Computed values

- ScNH$_3$Br$_3$ [P$\bar{1}$], electrons: HSE06 with spin–orbit coupling thermoelectric power (TEP) at 300 K with doping of 1e+18 per cubic centimetre -684 μV K⁻¹, thermoelectric power (TEP) at 300 K with doping of 1e+19 per cubic centimetre -486 μV K⁻¹, thermoelectric power (TEP) at 300 K with doping of 1e+20 per cubic centimetre -289 μV K⁻¹, thermoelectric power (TEP) at 300 K with doping of 1e+21 per cubic centimetre -99 μV K⁻¹
- MnCuYGe$_2$ [I$\bar{4}$m2], uniaxially strained by +1.5% along [110]: PBEsol lowest q = 0 optical phonon frequency ν$_{opt}$ (minus sign if imaginary) 101.4 cm-1
- GaAgSiS$_4$ [I$\bar{4}$], silver vacancy ($\mathrm{V_{Ag}}$): DD-RSH-CAM (remark: further charges may be stable) transition level (+/−) above E$_v$ 0.48 eV, transition level (+/−) below E$_c$ 3.79 eV
- HgIn4P4S [R3m]: LDA (remark: doubtful: it includes the strain energy of another functional's geometry) E$_f$ -0.23 eV atom⁻¹
- Hg2BeTe3 [Cmc21], interstitial H: r²SCAN+rVV10 with HSE06 band edges transition level (+/−) above E$_v$ 0.66 eV, transition level (+/−) below E$_c$ 0.56 eV
- InCaCs$_2$Sb$_2$ [Ibam]: r²SCAN+rVV10 DOS at the Fermi level 0.23 per eV per atom
- UHg$_3$Br$_6$ [Pnnm]: r²SCAN+rVV10 centre of gravity of the occupied Br 4p states with respect to the Fermi energy -2.89 eV
- Al6C3N2 [R-3m]: r²SCAN mean coefficient of linear thermal expansion at 1300 K 7.2 ppm/°C
- β-AlGaO$_3$/β-(Al$_{0.125}$Ga$_{0.875}$)$_2$O$_3$ interface on β-AlGaO$_3$($\bar{2}$01): a dielectric-dependent hybrid with spin–orbit coupling E$_c$(β-(Al0.125Ga0.875)2O3) - E$_c$(β-AlGaO3) -0.676 eV, computed band gap of β-AlGaO$_3$ 6.335 eV, computed band gap of β-(Al0.125Ga0.875)2O3 5.458 eV
- YP5 [P21/m]: r²SCAN calculated density 3.30 g/cc, cohesive energy of the solid 4.16 eV atom⁻¹
- C$_{12}$H$_{10}$Cl$_2$ZnN$_2$O$_4$ [P$\bar{1}$]: r²SCAN+D3(BJ) computed band gap 2.60 eV
- CsGeSbS$_4$ [P2$_1$]: r²SCAN+rVV10 shear modulus 8 GPa, Young's modulus 21 GPa